Calculations on Rb3Sc3TiSe8 [R-3m] with r2SCAN+rVV10 yield a field gradient Vzz (Rb) of -7.33 ×10²¹ V/m², a field gradient's asymmetry (Rb) of 0.44, a quadrupole coupling size (Rb) of 23.7 MHz, a highest NQR line (Rb) of 12.2 MHz, a field gradient Vzz (Sc) of -0.49 ×10²¹ V/m² and a field gradient's asymmetry (Sc) of 0.28.
Calculations on FeNiCo16 [C2/m] with EAM (force field) yield a volume of 11.2 Å³/atom.
Calculations on SrCo3(P2O7)2 [P2_1/c] with r2SCAN+U yield an elastic constant (C44) of 48.8 GPa, an elastic constant (C55) of 54.6 GPa, an elastic constant (C66) of 53.1 GPa, an elastic constant (C15) of -4.1 GPa, an elastic constant (C25) of 9.6 GPa and an elastic constant (C35) of 7.7 GPa.
Calculations on HgUI6 [P-1] with r2SCAN+rVV10 yield an electron mass (at 22° from [11−1]) of 30 m_e.
Calculations on C8H2O3Cl2 [C2/c] with r2SCAN+rVV10 yield an electron density of states mass of 8.0 m_e, an effective density of conduction states at 300 K of 5.7e+20 per cm³, a distance to the next conduction band of 0.06 eV, a hole mass of 5.4 m_e, a hole density of states mass of 9.0 m_e and an effective density of valence states at 300 K of 6.7e+20 per cm³.
With r2SCAN+D3(BJ)-ATM, we obtain for Ti2C [P-3m1] an energy of formation of -0.75 eV/atom.
With DFT-r2SCAN, we obtain for Ca2Mg(CO3)3 [P31c] (T = 300 K) a median speed (heat carriers) of 2.8 km/s.
With r2SCAN+SOC, we obtain for p-type carriers in AgAlSnTe4 [I-4] (remark: The undoped crystal's own electrons and holes change the coefficient by 10 μV/K or more up to 10¹⁹ per cm³ at 900 K, and the second set's often at heavier doping and lower temperature too. Those values hang on the gap, and on giving electrons and holes the same relaxation time. r2SCAN usually makes a gap too narrow. HSE06 gives these bands a gap of 0.96 eV) a highest power factor over relaxation time (300 K) of 7.5 ×10¹⁰ W/(m K² s), a highest power factor over relaxation time (600 K) of 22 ×10¹⁰ W/(m K² s) and a highest power factor over relaxation time (900 K) of 35 ×10¹⁰ W/(m K² s).